r²SCAN+rVV10 predicts that Y2MoO5(O2) [Cc] has a cell volume V of 996.8 Å³ and a number of formula units Z of 8. DFT (LDA) gives HfTiZr2O8 [P-1] a cell volume V of 141.1 Å³ and a number of formula units Z of 1. DFT (r2SCAN) predicts that L12 NaPb3 has a cell volume V (4 atoms) of 116.7 Å³ and a volume per atom of 29.17 Å³. MACE-MPA-0 (machine-learned potential) gives Sc2CO [R-3m] a cell volume V (hexagonal axes) of 327.1 Å³ and a number of formula units Z of 6.